Calculated properties

Compound  Symmetry  Theory  Remark  Result
CsAsF4  P21  r2SCAN meta-GGA  -  unit cell volume (12 atoms) 242.3 Å³
L10 NiFe  -  DFT-LDA  -  unit cell volume 20.64 Å³; number of formula units Z 1
paratellurite (TeO2)  -  DFT (PBEsol)  -  volume of the unit cell (12 atoms) 173.1 Å³
LaFe2AlO6  P4/mmm  DFT (PBEsol)  doubtful  volume of the conventional unit cell 105.0 Å³; number of atoms in the cell 10